Computed values

hexagonal ScAgAl (P6$_3$/mmc) was studied in r2SCAN, where its 3d orbital population per Sc atom (occupied states) equals 1.8, its DOS-weighted average of E − E$_F$ over occupied Sc 3d states equals -1.82 eV, its 4d orbital population per Ag atom (occupied states) equals 9.7, its DOS-weighted average of E − E$_F$ over occupied Ag 4d states equals -5.62 eV, its 3p orbital population per Al atom (occupied states) equals 2.7 and its DOS-weighted average of E − E$_F$ over occupied Al 3p states equals -2.49 eV.
monoclinic MnTeSe$_4$ (P2/m) was studied in r2SCAN+rVV10, where its Mn-site V$_{zz}$ equals 0.81 ×10²¹ V/m², its EFG asymmetry parameter η at the Mn site equals 0.51, its Mn NQCC (absolute value) equals 6.46 MHz, its Mn NQR frequency ν$_{NQR}$ (highest line) equals 1.85 MHz, its Te-site V$_{zz}$ equals 6.31 ×10²¹ V/m² and its EFG asymmetry parameter η at the Te site equals 0.01.
RbAlSiO4 (Pna21) was studied in r2SCAN (remark: without LO-TO splitting), where its ω$_{max}$(Γ) equals 1131 cm^-1.
monoclinic Sn$_2$ClF$_3$ (P2$_1$/m) was studied in r2SCAN+rVV10, where its E$_{hull}$ equals 33 meV per atom, its E$_{coh}$ equals 3.95 eV/atom, its volumetric mass density equals 4.54 g/cc and its formation energy with SOC equals -2.123 eV/atom.
Within LDA, CuYIn (P63/mmc) (remark: without LO-TO splitting) is found to have an ω$_{max}$(Γ) of 203 cm^-1.
Within PBEsol, tetragonal SrCuSeF (P4/nmm) (+1.5% biaxial strain in the (001) plane) (remark: doubtful) is found to have a hole conductivity effective mass (directional harmonic mean) of 0.629 m_0.
Within r2SCAN, orthorhombic HfIrGe (Pnma) is found to have an interband part of Im ε(ω) at a photon energy of 0.5 eV of 27, an interband part of Im ε(ω) at a photon energy of 0.75 eV of 12, an interband part of Im ε(ω) at a photon energy of 1 eV of 11, an interband part of Im ε(ω) at a photon energy of 1.25 eV of 21, an interband part of Im ε(ω) at a photon energy of 1.5 eV of 26 and an interband part of Im ε(ω) at a photon energy of 2 eV of 22.
Within r2SCAN, cubic MgIrCuAl (F$\bar{4}$3m) is found to have a σ$_{abs}$/V for a small spherical nanoparticle in water at λ = 400–700 nm of 26 μm²/μm³ and a σ$_{abs}$/V for a small spherical nanoparticle in water at λ = 700–1350 nm of 2.8 μm²/μm³.
Within r2SCAN+U, YFe2O5 (P21/c) is found to have a heat of formation of -2.30 eV/atom.
tetragonal ordered HfSiTe$_{0.5}$Se$_{0.5}$ (P4mm) was studied in HSE06, where its density of states within about 0.2 eV of the Fermi energy equals 0.081 states/eV per atom.
tetragonal Co$_2$Ni$_3$Cu (P4/mmm) was studied in r2SCAN, where its calculated band gap equals 0.00 eV.
Within r2SCAN, SrScPt (P4/nmm) is found to have a calculated band gap of 0.00 eV.
Within HSE06, monoclinic LuICl$_2$ (C2/m) is found to have a calculated E$_g$^dir of 4.85 eV, a calculated electronic band gap E$_g$ with SOC included of 4.40 eV and a calculated direct band gap with SOC of 4.62 eV.
tetragonal CoSn$_2$ (I4/mcm) was studied in SevenNet-0 (machine-learned potential), where its heat of formation equals -0.10 eV/atom.
tetragonal CaRhAl$_5$ (P4/mmm) was studied in r2SCAN, where its DOS at E$_F$ equals 0.30 per eV per atom.
Within r2SCAN, trigonal LiTlS (P3m1) (+2.25% shear strain between [0001] and [1-100]) is found to have a lowest ω$_{opt}$(Γ) (< 0 if imaginary) of 100.1 cm^-1, a one-third of the trace of the high-frequency dielectric tensor of 5.908 and a static refractive index n(0) averaged over directions of 2.431.